Calculated properties

crystal & symmetry & case & method & result & experiment \\
\hline
Sr2P2Se6 & P21/c & at 600 K & r²SCAN+rVV10 & a-axis lattice thermal conductivity 0.72 W m⁻¹ K⁻¹; lattice thermal conductivity along [010] 0.69 W m⁻¹ K⁻¹; phonon thermal conductivity parallel to c 0.85 W m⁻¹ K⁻¹ & - \\
Mg1 O6 V2 & C2/c, no. 15 & at 300 K & DFT-r2SCAN & a-axis lattice thermal conductivity 3.0 W m⁻¹ K⁻¹; lattice thermal conductivity along [010] 2.9 W m⁻¹ K⁻¹; phonon thermal conductivity parallel to c 5.2 W m⁻¹ K⁻¹ & - \\
Nd2CoPtO6 & P21/c & at 300 K & r²SCAN+U & phonon thermal conductivity (κ$_{ph}$) 5.5 W m⁻¹ K⁻¹; lattice thermal conductivity κ$_{pure}$ of isotopically pure material 5.6 W m⁻¹ K⁻¹; lattice thermal conductivity of a polycrystal with 100 nm grains 3.6 W m⁻¹ K⁻¹; thermal diffusivity due to phonons 2.0 mm²/s; constant-volume heat capacity 2.71 MJ/(m³ K); heat-capacity-weighted anharmonic linewidth (% of frequency) 2.1 & - \\
Al2 Si1 Te1 & I$\bar{4}$2d, no. 122 & at 600 K & r²SCAN+rVV10 & a-axis lattice thermal conductivity 7.5 W m⁻¹ K⁻¹; lattice thermal conductivity along [010] 7.5 W m⁻¹ K⁻¹; phonon thermal conductivity parallel to c 6.7 W m⁻¹ K⁻¹ & - \\
wurtzite InP & P63mc & at 300 K & r²SCAN+rVV10 & phonon thermal conductivity (κ$_{ph}$) 58 W m⁻¹ K⁻¹; lattice thermal conductivity κ$_{pure}$ of isotopically pure material 59 W m⁻¹ K⁻¹; lattice thermal conductivity of a polycrystal with 100 nm grains 14 W m⁻¹ K⁻¹; thermal diffusivity due to phonons 40 mm²/s; constant-volume heat capacity 1.47 MJ/(m³ K); heat-capacity-weighted anharmonic linewidth (% of frequency) 0.26 & InP (F-43m): thermal conductivity 69 W/(m K) \\
BiIn2Se4 & P4/nnc & at 600 K & r²SCAN+rVV10 & phonon thermal conductivity (κ$_{ph}$) 0.94 W m⁻¹ K⁻¹; lattice thermal conductivity κ$_{pure}$ of isotopically pure material 0.94 W m⁻¹ K⁻¹; lattice thermal conductivity of a polycrystal with 100 nm grains 0.74 W m⁻¹ K⁻¹; thermal diffusivity due to phonons 0.69 mm²/s; constant-volume heat capacity 1.37 MJ/(m³ K); heat-capacity-weighted anharmonic linewidth (% of frequency) 4.3 & - \\
double perovskite Sr$_{2}$InSbO$_{6}$ & - & at 300 K & DFT-r2SCAN & a-axis lattice thermal conductivity 3.8 W m⁻¹ K⁻¹; lattice thermal conductivity along [010] 3.7 W m⁻¹ K⁻¹; phonon thermal conductivity parallel to c 3.9 W m⁻¹ K⁻¹ & - \\
Cr1 Nd1 O1 S2 & C2/m, no. 12 & at 300 K & DFT-r2SCAN & phonon thermal conductivity (κ$_{ph}$) 8.3 W m⁻¹ K⁻¹; lattice thermal conductivity κ$_{pure}$ of isotopically pure material 8.5 W m⁻¹ K⁻¹; lattice thermal conductivity of a polycrystal with 100 nm grains 5.2 W m⁻¹ K⁻¹; thermal diffusivity due to phonons 3.9 mm²/s; constant-volume heat capacity 2.12 MJ/(m³ K); heat-capacity-weighted anharmonic linewidth (% of frequency) 0.82 & - \\
cubic RbMgF$_{3}$ & - & at 300 K & DFT-r2SCAN & phonon thermal conductivity (κ$_{ph}$) 5.9 W m⁻¹ K⁻¹; lattice thermal conductivity κ$_{pure}$ of isotopically pure material 6.0 W m⁻¹ K⁻¹; lattice thermal conductivity of a polycrystal with 100 nm grains 4.7 W m⁻¹ K⁻¹; thermal diffusivity due to phonons 2.2 mm²/s; constant-volume heat capacity 2.70 MJ/(m³ K); heat-capacity-weighted anharmonic linewidth (% of frequency) 2.3 & - \\
Sr3MgPtO6 & R-3c & at 600 K & DFT-r2SCAN & phonon thermal conductivity (κ$_{ph}$) 2.8 W m⁻¹ K⁻¹; lattice thermal conductivity κ$_{pure}$ of isotopically pure material 2.8 W m⁻¹ K⁻¹; lattice thermal conductivity of a polycrystal with 100 nm grains 2.4 W m⁻¹ K⁻¹; thermal diffusivity due to phonons 0.96 mm²/s; constant-volume heat capacity 2.89 MJ/(m³ K); heat-capacity-weighted anharmonic linewidth (% of frequency) 4.5 & - \\
MgGa2O4 & P4122 & at 600 K & DFT-r2SCAN & a-axis lattice thermal conductivity 12 W m⁻¹ K⁻¹; lattice thermal conductivity along [010] 12 W m⁻¹ K⁻¹; phonon thermal conductivity parallel to c 13 W m⁻¹ K⁻¹ & - \\
Ba1 Ga2 O4 & Cmc2$_{1}$, no. 36 & at 300 K & DFT-r2SCAN & a-axis lattice thermal conductivity 2.4 W m⁻¹ K⁻¹; lattice thermal conductivity along [010] 2.2 W m⁻¹ K⁻¹; phonon thermal conductivity parallel to c 2.5 W m⁻¹ K⁻¹ & - \\
Ag2 Fe1 In1 O4 & P$\bar{3}$m1, no. 164 & at 600 K & r²SCAN+U & a-axis lattice thermal conductivity 6.1 W m⁻¹ K⁻¹; lattice thermal conductivity along [010] 6.1 W m⁻¹ K⁻¹; phonon thermal conductivity parallel to c 8.2 W m⁻¹ K⁻¹ & - \\
B2 C2 Sr1 & I4/mcm, no. 140 & at 600 K & DFT-r2SCAN & a-axis lattice thermal conductivity 25 W m⁻¹ K⁻¹; lattice thermal conductivity along [010] 25 W m⁻¹ K⁻¹; phonon thermal conductivity parallel to c 6.5 W m⁻¹ K⁻¹ & - \\
Au1 Ba1 F1 Se1 & Cmme, no. 67 & at 300 K & DFT-r2SCAN & phonon thermal conductivity (κ$_{ph}$) 1.4 W m⁻¹ K⁻¹; lattice thermal conductivity κ$_{pure}$ of isotopically pure material 1.4 W m⁻¹ K⁻¹; lattice thermal conductivity of a polycrystal with 100 nm grains 1.0 W m⁻¹ K⁻¹; thermal diffusivity due to phonons 0.83 mm²/s; constant-volume heat capacity 1.68 MJ/(m³ K); heat-capacity-weighted anharmonic linewidth (% of frequency) 6.1 & - \\
Cl1 Ho1 O3 Se1 & Pnma, no. 62 & at 300 K & DFT-r2SCAN & a-axis lattice thermal conductivity 1.2 W m⁻¹ K⁻¹; lattice thermal conductivity along [010] 3.6 W m⁻¹ K⁻¹; phonon thermal conductivity parallel to c 2.0 W m⁻¹ K⁻¹ & - \\